DFT results

## vysotskite (palladium(II) sulfide), Li_i
DD-RSH-CAM results
ε(+/0) − E_v: 0.75 eV
donor ionization energy (+/0): 0.02 eV

## CaIn2O4 (space group Fd-3m), O vacancy
DD-RSH-CAM results
remark: further charges may be stable
ε(2+/+) − E_v: 3.20 eV
E_c − ε(2+/+): 1.74 eV
ε(+/0) − E_v: 3.76 eV
donor ionization energy (+/0): 1.19 eV